Simulation summary

According to DFT-r2SCAN, Mg2Ni3W in #123 has a formation energy from the elements of -0.01 eV atom⁻¹. According to DFT-r2SCAN, Na3LiRuO5 in P-1 has a formation energy relative to the convex hull of 0.0 meV per atom, a cohesive energy per atom of 4.12 eV atom⁻¹ and a density of 3.87 g/cc. At the r2SCAN+rVV10 level, SnIn2Se4 in #12 shows a volume-specific absorption cross-section σ_abs/V of a small sphere in H₂O (400–700 nm) of 6.8 μm²/μm³ and a volume-specific absorption cross-section σ_abs/V of a small sphere in H₂O (700–1350 nm) of 2.9 μm²/μm³. At the DFT-PBEsol level, ZrTa2AlC2 in P63mc shows an electron-phonon resistivity at 300 K of 25.3 μΩ·cm.